Simulation summary

* film of orthorhombic TiSi(210) on cubic C(100), coincidence cell 2: r²SCAN+rVV10 (remark: this method failed a lab check: work of separation) work of interfacial separation 3.06 J/m^2
* I4/mmm TiGa3(001) on Fm-3m TiN(100): r²SCAN+rVV10 work of interfacial separation 1.93 J/m^2, shortest interatomic distance across the interface 2.14 angstrom, work function of TiGa3 minus that of TiN 1.48 eV
* Ni(001) bonded to CaSnO3(001): r²SCAN+rVV10 (remark: this method failed a lab check: a work of adhesion's change between two substrates) work of separation (WoS) 2.18 J/m^2, work of adhesion (capped at twice the metal surface energy) 2.18 J/m^2, wetting angle 105 degrees
* film of rock-salt TbAs(100) on hexagonal AuSn(10-11): r²SCAN+rVV10 work of interfacial separation 1.21 J/m^2, shortest interatomic distance across the interface 2.46 angstrom, work function of TbAs minus that of AuSn -0.601 eV
* Pd(111) bonded to ZrSiO4(100): r²SCAN+rVV10 (remark: this method failed a lab check: a work of adhesion's change between two substrates) work of separation (WoS) 1.01 J/m^2, work of adhesion (capped at twice the metal surface energy) 1.01 J/m^2, wetting angle 118 degrees
* P-3m1 Ta2C(0001) on P63/mmc Ru(10-11), fit 3: r²SCAN+rVV10 work of interfacial separation 6.22 J/m^2, shortest interatomic distance across the interface 2.43 angstrom, work function of Ta2C minus that of Ru -0.0147 eV
* Cmcm ZrSi2(010) on Pm-3m BaMoO3(100): r²SCAN+rVV10 work of interfacial separation 3.05 J/m^2, shortest interatomic distance across the interface 2.11 angstrom
* Pnnm Zr2Se(100) on Fm-3m CaO(100): r²SCAN+rVV10 (remark: this method failed a lab check: work of separation) work of interfacial separation 0.584 J/m^2
* Fm-3m CoSi2(111) on P63/mmc Ru(0001): r²SCAN+rVV10 work of interfacial separation 4.39 J/m^2, shortest interatomic distance across the interface 2.28 angstrom, work function of CoSi2 minus that of Ru 0.0968 eV
* I-4 ZnIn2Te4(100) on Pm-3m BaZrO3(100): r²SCAN+rVV10 work of interfacial separation 0.328 J/m^2, shortest interatomic distance across the interface 2.55 angstrom, interfacial dipole energy 1.82 eV
* film of hexagonal Na3P(0001) on SnSe(010) [Cmcm], coincidence cell 2: r²SCAN+rVV10 work of interfacial separation 0.569 J/m^2, shortest interatomic distance across the interface 2.58 angstrom, interfacial dipole energy -1.57 eV
* Im-3m Na(110) on Pnma YAlO3(100): r²SCAN+rVV10 (remark: this method failed a lab check: work of separation) work of interfacial separation 0.70 J/m^2
* film of marcasite-type CuSe2(101) on tetragonal PrSF(001): r²SCAN+rVV10 (remark: this method failed a lab check: work of separation) work of interfacial separation 0.33 J/m^2
* film of cubic KZnF3(100) on cubic BaSnO3(100): r²SCAN+rVV10 work of interfacial separation 2.18 J/m^2, shortest interatomic distance across the interface 1.93 angstrom, interfacial dipole energy 1.68 eV
* film of orthorhombic CuTe(001) on pyrite-type PdAs2(110), coincidence cell 2: r²SCAN+rVV10 work of interfacial separation 0.432 J/m^2, shortest interatomic distance across the interface 2.80 angstrom, work function of CuTe minus that of PdAs2 -0.130 eV
* film of orthorhombic Co2Si(100) on tetragonal Bi2O2Se(112): r²SCAN+rVV10 (remark: this method failed a lab check: work of separation) work of interfacial separation 2.15 J/m^2
* Fm-3m HfN(100) on P63/mmc Hf(10-10): r²SCAN+rVV10 work of interfacial separation 3.60 J/m^2, shortest interatomic distance across the interface 2.25 angstrom, work function of HfN minus that of Hf -1.70 eV
* film of hexagonal Mg(0001) on hexagonal HfB2(0001): r²SCAN+rVV10 work of interfacial separation 4.22 J/m^2, shortest interatomic distance across the interface 2.49 angstrom, work function of Mg minus that of HfB2 -2.36 eV
* film of PbFCl-type BaHCl(001) on tetragonal HfO2(001): r²SCAN+rVV10 work of interfacial separation 0.633 J/m^2, shortest interatomic distance across the interface 2.49 angstrom, interfacial dipole energy -0.508 eV
* Sn(100) bonded to Ti-terminated Ti2GaC(0001): r²SCAN+rVV10 work of separation (WoS) 3.37 J/m^2, work of adhesion (capped at twice the metal surface energy) 1.19 J/m^2, wetting angle 0 degrees, interlayer distance at the interface 2.32 angstrom
* film of InSe(0001) [P6_3/mmc] on rhombohedral NaInSe2(10-11), coincidence cell 2: r²SCAN+rVV10 work of interfacial separation 0.225 J/m^2, shortest interatomic distance across the interface 2.96 angstrom, interfacial dipole energy 0.221 eV
* film of rhombohedral CaGa2As2(20-25) on rhombohedral InSe(0001): r²SCAN+rVV10 work of interfacial separation 0.28 J/m^2, shortest interatomic distance across the interface 2.64 angstrom
* Fm-3m PrH2(111) on Fm-3m AcH2(110): r²SCAN+rVV10 work of interfacial separation 0.78 J/m^2, shortest interatomic distance across the interface 2.47 angstrom, work function of PrH2 minus that of AcH2 1.08 eV
* film of hexagonal WS2(0001) on cubic SrF2(111): r²SCAN+rVV10 work of interfacial separation 0.27 J/m^2, shortest interatomic distance across the interface 2.89 angstrom, interfacial dipole energy 0.15 eV